PET-OMat-S (machine-learned potential) run on indium aluminum arsenide (In4AlAs5) (I-4) finished: cell volume = 565.1 Å³, number of atoms in the cell = 20
revTPSS run on Ag-Zn-Al compound Ag5Zn4Al (P4/mmm) finished: cell volume = 152.3 Å³, number of formula units Z = 1
PBE+D3(BJ) run on chalcopyrite AgAlSe2 (I-42d) finished: cell volume (16 atoms) = 395.7 Å³
DFT-r2SCAN run on Ag-In-Sn compound AgInSn (Cm) finished: cell volume (Z = 4) = 289.3 Å³, volume per atom = 24.11 Å³
PET-MAD-S 1.6 (machine-learned potential) run on Lu-Zr-Nb-Al compound LuZrNbAl (Pmm2) finished: cell volume (Z = 1) = 83.95 Å³, volume per atom = 20.99 Å³
DFT-HSE06 run on ruthenium aluminum silicide (Ru12AlSi3) (P4/mmm) finished: cell volume (Z = 1) = 210.4 Å³, volume per atom = 13.15 Å³
DFT-r2SCAN run on BeHg2SeTe2 (P3m1) finished: cell volume = 175.9 Å³, number of formula units Z = 1, volume per atom = 29.31 Å³
SevenNet-l3i5 (machine-learned potential) run on aluminum gallium phosphide (AlGa2P3) (I-4m2) finished: cell volume = 249.6 Å³, number of formula units Z = 2
WC run on magnesium aluminum nitride (Mg6Al2N) (Fm-3m) finished: cell volume (36 atoms) = 651.4 Å³, volume per atom = 18.10 Å³
DFT-r2SCAN run on Nb-W-Al compound Nb2WAl3 (R-3m) finished: cell volume (hexagonal axes) = 291.7 Å³, number of atoms in the cell = 18
DFT-PBE run on tantalum niobium carbide (TaNbC2) (P-6m2) finished: cell volume (4 atoms) = 46.50 Å³, volume per atom = 11.63 Å³
DFT-r2SCAN run on Sn3Nb5O15 (Cm) finished: cell volume = 1301 Å³, number of atoms in the cell = 92, volume per atom = 14.14 Å³
DFT-HSE06 run on Ca5In (C2/m) finished: cell volume = 458.0 Å³, number of atoms in the cell = 12
PET-OMat-S (machine-learned potential) run on NbTaW2Mo4 (R-3m) finished: cell volume (hexagonal axes, 24 atoms) = 393.3 Å³
DFT-r2SCAN run on NbO7PSi (P21) finished: cell volume (40 atoms) = 594.8 Å³
GFN1-xTB (tight binding) run on AlB3P4 (Imm2) finished: cell volume = 300.6 Å³, number of formula units Z = 2
PET-MAD-S 1.6 (machine-learned potential) run on moissanite-6H (CSi) finished: cell volume (12 atoms) = 124.2 Å³
DFT-r2SCAN run on yttrium tantalum oxide (Y2TaO5) (Pnma) finished: cell volume (Z = 4) = 434.2 Å³
DFT-r2SCAN run on La3SbSe4Sr (P21/m) finished: cell volume = 2210 Å³, number of atoms in the cell = 72
rev-vdW-DF2 run on BN2Sc (P-6m2) finished: cell volume (4 atoms) = 60.69 Å³
DFT-PBEsol run on MgS2Te2Zn3 (R3m) finished: cell volume (hexagonal axes) = 585.9 Å³, number of atoms in the cell = 24
PET-MAD-S 1.6 (machine-learned potential) run on chalcopyrite AgInSe2 (I-42d) finished: cell volume (16 atoms) = 447.9 Å³, volume per atom = 27.99 Å³
HSEsol run on Fr3HI2 (P-3m1) finished: cell volume (6 atoms) = 299.4 Å³
DFT-r2SCAN run on Sc3Ni2Os4 (C2/m) finished: cell volume = 559.1 Å³, number of atoms in the cell = 36, volume per atom = 15.53 Å³
EAM (force field) run on W-Mo compound W4Mo3 (I4/mmm) finished: cell volume (14 atoms) = 221.9 Å³
DFT-r2SCAN run on Rb2ZnTiO4 (Cc) finished: cell volume (Z = 4) = 549.8 Å³, volume per atom = 17.18 Å³
SevenNet-0+D3(BJ) (machine-learned potential) run on Br2CsI4RbSn (Cm) finished: cell volume (Z = 2) = 720.2 Å³
DFT-r2SCAN run on CSnZr2 MAX phase finished: cell volume = 144.7 Å³, number of formula units Z = 2
SevenNet-0 (machine-learned potential) run on L10 GaMn (P4/mmm) finished: cell volume (Z = 1) = 26.95 Å³
PET-OMAD-S (machine-learned potential) run on Ca4GeS3Te2 (C2) finished: cell volume = 512.0 Å³, number of atoms in the cell = 20, volume per atom = 25.60 Å³
DFT-r2SCAN run on silver aluminum carbide (Ag2Al3C) (P-3m1) finished: cell volume (Z = 2) = 175.9 Å³
DFT-r2SCAN run on LiRuO2 (Pnnm) finished: cell volume = 69.44 Å³, number of atoms in the cell = 8, volume per atom = 8.680 Å³